Ho2 Zn17(10-11) surface [R-3m, #166], outermost layer a half-occupied layer of Zn, subsurface 2 Zn; r2SCAN meta-GGA; outer atoms move out from slab middle (Zn) -0.25 Å
Al1 La2 S6 Sc1(010) surface [P2_1/c, #14], outermost layer S, subsurface S and La; r2SCAN meta-GGA; outer atoms move out from slab middle (S) -0.21 Å
Cr1 O6 Ta2(110) surface [P4_2/mnm, #136], outermost layer 3 O, subsurface Cr2Ta4O6; r2SCAN meta-GGA; outer atoms move out from slab middle (O) -0.02 Å
austenite (Fe), (100)-oriented surface, outermost layer Fe, subsurface Fe; r2SCAN meta-GGA; outer atoms move out from slab middle (Fe) -0.04 Å